First-principles data

rVV10 run on hexagonal AlBN2 (space group P-6m2) finished: unit cell volume (Z = 1) = 50.48 Å³
r²SCAN+rVV10 run on tetragonal VScCoS4 (space group P4_122) finished: unit cell volume (Z = 4) = 521.9 Å³, volume per atom = 18.64 Å³
DFT-r2SCAN run on tetragonal GaAg2Ca3 (space group P4/mmm) finished: unit cell volume (Z = 1) = 148.6 Å³
DFT-r2SCAN run on orthorhombic PtK3O2 (space group Pnnm) finished: unit cell volume (Z = 2) = 265.7 Å³, volume per atom = 22.14 Å³
r²SCAN+SOC run on hexagonal Pd2AsTe (space group P-6m2) finished: unit cell volume = 78.69 Å³, number of formula units Z = 1
DFT-r2SCAN run on Hf2Zr2O (space group P-3m1) finished: unit cell volume = 93.50 Å³, number of formula units Z = 1
DFT-HSE06 run on SbNO (space group Cc) finished: unit cell volume (Z = 4) = 249.7 Å³
r²SCAN+rVV10 run on monoclinic CrRbCl3 (space group C2/c) (remark: not the ground state) finished: unit cell volume (Z = 8) = 1041 Å³
DFT-r2SCAN run on NaLiF2 (space group Pnma) finished: unit cell volume = 164.3 Å³, number of formula units Z = 4
DFT-r2SCAN run on monoclinic ScCu3S3 (space group C2/m) finished: unit cell volume (28 atoms) = 480.2 Å³, volume per atom = 17.15 Å³
rigid-ion Morse (force field) run on SnSiO4 (space group P-421m) finished: unit cell volume = 120.9 Å³, number of formula units Z = 2, volume per atom = 10.08 Å³
AM05 run on vacancy-ordered double perovskite cesium hexabromostannate(IV) (space group Fm-3m) finished: unit cell volume (Z = 4) = 1393 Å³
DFT-HSE06 run on cubic RhZrLiSi (space group F-43m) finished: unit cell volume (16 atoms) = 230.7 Å³
r²SCAN+rVV10 run on orthorhombic vanadium(III) oxide hydroxide (space group Pca2_1) finished: unit cell volume (16 atoms) = 130.6 Å³, volume per atom = 8.160 Å³
MACE-MPA-0 (machine-learned potential) run on Ni3PdIn4 (space group Im-3m) finished: unit cell volume = 260.9 Å³, number of atoms in the cell = 16, volume per atom = 16.30 Å³
DFT (LDA) run on high quartz (silicon(IV) oxide) finished: unit cell volume = 121.7 Å³, number of atoms in the cell = 9
SevenNet-0+D3(BJ) (machine-learned potential) run on monoclinic AlScGa2O6 (space group C2/m) finished: unit cell volume (20 atoms) = 204.7 Å³, volume per atom = 10.24 Å³
DFT-r2SCAN run on rhombohedral Cu3Pt4 (space group R3) finished: unit cell volume (hexagonal axes) = 290.6 Å³, number of formula units Z = 3
MACE-MPA-0 (machine-learned potential) run on rhombohedral ZnCo4Cr3 (space group R-3m) finished: unit cell volume (hexagonal axes, Z = 3) = 281.0 Å³
DFT-r2SCAN run on Ga2GeO5 (space group C2/m) finished: unit cell volume = 370.6 Å³, number of formula units Z = 4, volume per atom = 11.58 Å³
DFT-r2SCAN run on tetragonal FeMnCaGe2 (space group I-4m2) finished: unit cell volume (Z = 2) = 179.8 Å³
mBEEF run on K2SnHfTe3Se (space group Pm) finished: unit cell volume (8 atoms) = 265.0 Å³
DFT-PBE run on rhombohedral Be3Cu (space group R3m) finished: unit cell volume (hexagonal axes, Z = 9) = 315.7 Å³
DFT-r2SCAN run on triclinic Cu2Pb5Sr2S8 (space group P-1) finished: unit cell volume (Z = 1) = 423.5 Å³